Calculated properties

Al2 In1 N4 Sc1 (space group I4̄m2, tetragonal); PBEsol; cell volume 163.3 Å³; number of formula units Z 2
C3 N1 Ti4 (space group R3̄m, rhombohedral); PBEsol; cell volume (hexagonal axes) 235.2 Å³; number of atoms in the cell 24; volume per atom 9.798 Å³
Pt1 Rh1 (space group Pm3̄m, cubic); TM; cell volume (2 atoms) 29.35 Å³
Br3 Rb1 (space group R3̄m, rhombohedral); r2SCAN+rVV10; cell volume (hexagonal axes) 400.0 Å³; number of atoms in the cell 12
Cr1 Cu1 Pt4 Zn4 (space group P4mm, tetragonal); PBE; cell volume 143.0 Å³; number of formula units Z 1
Mn1 Ni1 O5 P1 (space group C2/c, monoclinic); PBE+U; cell volume (Z = 4) 360.0 Å³; volume per atom 11.25 Å³
CsAgF3 perovskite (space group I4/mcm); PBE; cell volume (Z = 4) 379.1 Å³
BaCaPd4P4 (space group I4/mmm); PBEsol; cell volume (20 atoms) 351.6 Å³
Cu1 I4 K1 (space group Cm, monoclinic); r2SCAN+rVV10; cell volume 459.4 Å³; number of formula units Z 2
Mn1 Pd3 (space group Pm3̄m, cubic); LDA; cell volume (4 atoms) 55.36 Å³
Mo1 Nb4 Ta1 W6 (space group I4/mmm, tetragonal); HSE06; cell volume (Z = 2) 395.4 Å³
Al8 Ni4 Zr1 (space group I4/mmm, tetragonal); r2SCAN; cell volume (Z = 2) 357.0 Å³
Au1 Hf3 Pd12 (space group P4/mmm, tetragonal); r2SCAN; cell volume (Z = 1) 252.2 Å³
O2 Sn1 (space group P4₂/nmc, tetragonal); MACE-MPA-0+D3(BJ) (machine-learned potential); cell volume 68.95 Å³; number of formula units Z 2
Cu1 Ge2 Mn1 Y1 (space group I4̄m2, tetragonal); HSE06 (remark: doubtful); cell volume 179.5 Å³; number of atoms in the cell 10
BaAu2As4 (space group Fddd); r2SCAN+rVV10; cell volume 1396 Å³; number of atoms in the cell 56
Hf1 S1 Se9 Zr4 (space group Cm, monoclinic); rev-vdW-DF2; cell volume 745.1 Å³; number of atoms in the cell 30
Cu2 Ge1 La2 Zn1 (space group P6̄m2, hexagonal); r2SCAN; cell volume 133.3 Å³; number of formula units Z 1; volume per atom 22.21 Å³
As1 B1 Mg2 Pd6 (space group P1̄, triclinic); r2SCAN; cell volume (Z = 1) 156.1 Å³
Ga2 Se4 Zn1 (space group P2₁/m, monoclinic); r2SCAN+rVV10; cell volume (14 atoms) 326.2 Å³; volume per atom 23.30 Å³
Ca5Pt2 (space group C2/c); r2SCAN; cell volume (28 atoms) 812.8 Å³
Hf1 Sr2 Zn1 (space group Cmcm, orthorhombic); r2SCAN; cell volume (32 atoms) 1235 Å³
Au1 Cl4 K1 (space group C2/c, monoclinic); r2SCAN; cell volume (Z = 4) 668.2 Å³; volume per atom 27.84 Å³
Cd1 Cu2 O2 Se2 Sr2 (space group I4/mmm, tetragonal); MACE-MPA-0 (machine-learned potential); cell volume 335.6 Å³; number of atoms in the cell 18